Calculated properties

Task: estimate the r²SCAN result for La2PdAu3As4 (P-4m2, No. 115).
Answer: C_abs/V of a small sphere in water (400–700 nm) 16 μm²/μm³ and C_abs/V of a small sphere in water (700–1350 nm) 5.4 μm²/μm³

Q: What does r²SCAN give for Ca2MgAu2 (C2/m)?
A: The C_abs/V of a small sphere in water (400–700 nm) is 40 μm²/μm³ and the C_abs/V of a small sphere in water (700–1350 nm) is 4.2 μm²/μm³.

Q: What does r²SCAN give for SrLa2Au2 (P4/mbm, No. 127)?
A: The C_abs/V of a small sphere in water (400–700 nm) is 35 μm²/μm³ and the C_abs/V of a small sphere in water (700–1350 nm) is 5.7 μm²/μm³.

Task: estimate the r2SCAN+rVV10 result for Ba2SbTe5 (I4mm).
Answer: C_abs/V of a small sphere in water (400–700 nm) 24 μm²/μm³ and C_abs/V of a small sphere in water (700–1350 nm) 7.8 μm²/μm³

Task: estimate the r²SCAN result for ZrCuSiP (P4/nmm).
Answer: C_abs/V of a small sphere in water (400–700 nm) 12 μm²/μm³ and C_abs/V of a small sphere in water (700–1350 nm) 4.9 μm²/μm³

Q: What does r²SCAN give for Zr3TiCu2 (P4mm, No. 99)?
A: The C_abs/V of a small sphere in water (400–700 nm) is 14 μm²/μm³ and the C_abs/V of a small sphere in water (700–1350 nm) is 4.2 μm²/μm³.

Task: estimate the r²SCAN result for ScRu2SiC (Cmcm, No. 63).
Answer: C_abs/V of a small sphere in water (400–700 nm) 14 μm²/μm³ and C_abs/V of a small sphere in water (700–1350 nm) 5.9 μm²/μm³

Task: estimate the r²SCAN result for ScPd5Al2 (I4/mmm, No. 139).
Answer: C_abs/V of a small sphere in water (400–700 nm) 12 μm²/μm³ and C_abs/V of a small sphere in water (700–1350 nm) 5.5 μm²/μm³